formula, symmetry, theory, theoretical energy gap [eV]
FrFeSn2O6, P-31m, r2SCAN+U, 2.58